With r2SCAN+rVV10, we obtain for Cu2Te2Se5 (No. 12) a work function of the layer of 5.09 eV, a layer thickness between outermost atomic planes of 6.28 Å, an interlayer distance in the bulk crystal of 8.77 Å and a shortest interlayer contact of 3.43 Å.